{"compound": "wurtz-stannite Ag2CdGeS4", "system": "(010) slab", "method": "r2SCAN+rVV10", "surface energy per unit area [J m⁻²]": 0.33}
{"compound": "AgHg2Si2F13", "space_group": "P-1, #2", "system": "(1-11) slab", "method": "r²SCAN", "surface energy per unit area [J m⁻²]": 0.19}
{"compound": "MnCu4S5", "space_group": "I-4", "system": "(100) surface, 8.1 Å film", "method": "GGA-PBEsol", "surface energy per unit area [J m⁻²]": 0.54}
{"compound": "Co2Ga3", "space_group": "P-3m1, #164", "system": "(01-11) slab, top layer Ga, then Co", "method": "r²SCAN", "surface energy per unit area [J m⁻²]": 1.41}
{"compound": "Ba2Pd3", "space_group": "Cmce, #64", "system": "(011) slab", "method": "r²SCAN", "surface energy per unit area [J m⁻²]": 0.73}
{"compound": "V2RhPd2", "space_group": "I4/mmm, #139", "system": "(110) slab, 3.8 Å film", "method": "GGA-PBEsol", "surface energy per unit area [J m⁻²]": 2.46}
{"compound": "MoBe12", "space_group": "I4/mmm, #139", "system": "(111) slab", "method": "r²SCAN", "surface energy per unit area [J m⁻²]": 2.52}
{"compound": "TiNbC2", "space_group": "P4/mmm, #123", "system": "(110) slab, 8.8 Å film", "method": "r²SCAN", "surface energy per unit area [J m⁻²]": 1.55}
{"compound": "Ca4HfN4", "space_group": "P-1", "system": "(01-1) surface", "method": "r²SCAN", "surface energy per unit area [J m⁻²]": 1.07}
{"compound": "AgCu2O2(SO4)2", "space_group": "C2/m, #12", "system": "(10-1) slab, top layer a half layer of Ag, then O", "method": "r²SCAN", "surface energy per unit area [J m⁻²]": 0.15}
{"compound": "AgCu6", "space_group": "Immm, #71", "system": "(010) slab, 5.2 Å film", "method": "GGA-PBEsol", "surface energy per unit area [J m⁻²]": 1.70}
{"compound": "C2N2S", "space_group": "Cmce, #64", "system": "(112) slab", "method": "r2SCAN+rVV10", "surface energy per unit area [J m⁻²]": 0.14}
{"compound": "Bi2In3S7", "space_group": "Cmc21", "system": "(100) surface", "method": "r2SCAN+rVV10", "surface energy per unit area [J m⁻²]": 0.25}
{"compound": "YZrNi2", "space_group": "Pmn2_1, #31", "system": "(010) slab, no spin", "method": "r²SCAN", "surface energy per unit area [J m⁻²]": 1.33}
{"compound": "CdHg3S2Te2", "space_group": "R3m", "system": "(11-20) surface, 10.9 Å film", "method": "HISS", "remark": "doubtful: it includes the strain energy of another functional's geometry", "surface energy per unit area [J m⁻²]": 0.13}
{"compound": "KTiTe2", "space_group": "R-3m", "system": "(10-14) surface", "method": "r²SCAN", "surface energy per unit area [J m⁻²]": 0.18}
{"compound": "BaMg2Cu", "space_group": "Cmcm", "system": "(041) surface", "method": "r²SCAN", "surface energy per unit area [J m⁻²]": 0.62}
{"compound": "Tm3Mg2Al", "space_group": "P-3m1", "system": "(10-14) surface", "method": "r²SCAN", "surface energy per unit area [J m⁻²]": 1.27}
{"compound": "La2Th2UO10", "space_group": "R-3m", "system": "(01-15) surface", "method": "r²SCAN", "surface energy per unit area [J m⁻²]": 0.83}
{"compound": "YIrGa", "space_group": "Pnma, #62", "system": "(001) slab, 15.4 Å film", "method": "HSE03", "remark": "doubtful: it includes the strain energy of another functional's geometry", "surface energy per unit area [J m⁻²]": 1.55}
{"compound": "MgCu2-type BaPt2", "system": "(110) slab, top layer a half layer of Pt, then BaPt", "method": "r²SCAN", "surface energy per unit area [J m⁻²]": 1.06}
{"compound": "MgRh2S4", "space_group": "Fd-3m, #227", "system": "(100) slab", "method": "r²SCAN", "surface energy per unit area [J m⁻²]": 0.96}
{"compound": "TaMnPt2", "space_group": "I4/mmm, #139", "system": "(100) slab, 3.9 Å film", "method": "LDA", "remark": "doubtful: it includes the strain energy of another functional's geometry", "surface energy per unit area [J m⁻²]": 2.88}
{"compound": "As2TeSeS", "space_group": "Cc, #9", "system": "(201) slab", "method": "r2SCAN+rVV10", "surface energy per unit area [J m⁻²]": 0.24}
{"compound": "LaY2Te4", "space_group": "Cmcm, #63", "system": "(001) slab", "method": "r2SCAN+rVV10", "surface energy per unit area [J m⁻²]": 0.55}
{"compound": "AlB2-type HfB2", "system": "(10-12) slab", "method": "r²SCAN", "surface energy per unit area [J m⁻²]": 3.64}
{"compound": "V6Mo", "space_group": "R-3, #148", "system": "(4-3-11) slab", "method": "r²SCAN", "surface energy per unit area [J m⁻²]": 2.95}
{"compound": "MgRh3Al2", "space_group": "P4/mmm, #123", "system": "(101) slab, top layer RhAl, then MgRh", "method": "r²SCAN", "surface energy per unit area [J m⁻²]": 2.41}
{"compound": "Gd2OS2", "space_group": "P2_1/c, #14", "system": "(010) slab, 10.4 Å film", "method": "r²SCAN", "surface energy per unit area [J m⁻²]": 1.11}
{"compound": "SnTe5", "space_group": "P2/m, #10", "system": "(10-2) slab", "method": "r2SCAN+rVV10", "remark": "perhaps lowered by a distortion", "surface energy per unit area [J m⁻²]": 0.29}
{"compound": "Zr4C2SbS", "space_group": "P-6m2", "system": "(11-20) surface, 6.8 Å film", "method": "PET-OMat-S (machine-learned potential)", "surface energy per unit area [J m⁻²]": 1.82}
{"compound": "MoTeSe", "space_group": "Pm, #6", "system": "(010) slab", "method": "r2SCAN+rVV10", "surface energy per unit area [J m⁻²]": 1.05}